{"formula": "PbAl2HfO6", "sg": "R32, #155", "xc": "DFT-r2SCAN", "volume of the unit cell (hexagonal axes, Z = 3) [Å³]": 312.9}
{"formula": "CoRuAs", "sg": "F-43m", "xc": "PET-OMat-S (machine-learned potential)", "unit-cell volume (12 atoms) [Å³]": 174.1, "volume per atom [Å³]": 14.51}
{"formula": "lanthanum disilicate", "sg": "Fd-3m, #227", "xc": "DFT-PBEsol", "cell volume V [Å³]": 990.9, "number of formula units Z": 8}
{"formula": "Al3GaP4S12Se4", "sg": "P1, #1", "xc": "PET-MAD-S 1.6 (machine-learned potential)", "cell volume [Å³]": 574.6, "number of formula units Z": 1}
{"formula": "MgLaScIn", "sg": "F-43m, #216", "xc": "rev-vdW-DF2", "volume of the conventional unit cell [Å³]": 428.0, "number of atoms in the cell": 16}
{"formula": "BaCaAsI", "sg": "Pmm2, #25", "xc": "DFT-PBEsol", "cell volume V [Å³]": 184.8, "number of atoms in the cell": 4, "volume per atom [Å³]": 46.19}
{"formula": "Co2VSi2", "sg": "I4/mmm, #139", "xc": "DFT-r2SCAN", "unit cell volume (10 atoms) [Å³]": 121.1}
{"formula": "La4PdRh3", "sg": "Cm", "xc": "DFT-r2SCAN", "unit cell volume (Z = 2) [Å³]": 385.1}
{"formula": "Hf3TaP", "sg": "Pm-3m, #221", "xc": "MACE-MPA-0 (machine-learned potential)", "unit cell volume (5 atoms) [Å³]": 106.8, "volume per atom [Å³]": 21.36}
{"formula": "Ga2GeO4", "sg": "Ama2, #40", "xc": "DFT-r2SCAN", "unit cell volume (Z = 4) [Å³]": 411.3, "volume per atom [Å³]": 14.69}
{"formula": "Al2GaAs3", "sg": "Imm2, #44", "xc": "GFN1-xTB (tight binding)", "unit-cell volume [Å³]": 269.3, "number of formula units Z": 2}
{"formula": "low quartz (silicon dioxide)", "xc": "rigid-ion Morse (force field)", "cell volume (Z = 3) [Å³]": 114.1, "volume per atom [Å³]": 12.68}